Calculated properties

| compound | space group | case | functional | remark | result |
|---|---|---|---|---|---|
| orthorhombic Ru2V5Ta5 | Pmmm, #47 | 1/1 superlattice | optB86b-vdW | doubtful: it includes the strain energy of another functional's geometry | formation energy -0.13 eV per atom |
| tetragonal PbCe2H2 | I4/mmm, #139 | - | r2SCAN | - | nearest neighbours (Ce–H) 2.37 Å; nearest neighbours (Ce–Pb) 3.44 Å |
| tetragonal CuHg2SbS4 | I-42m, #121 | - | r2SCAN+SOC | - | hole mass (harmonic mean over directions) 0.875 m_e |
| As4O7 | P-1 | - | PBEsol | - | lowest optical phonon at the zone centre (negative if imaginary) 49.79 cm⁻¹; mean electronic relative permittivity 4.757; long-wavelength refractive index (mean over directions) 2.181 |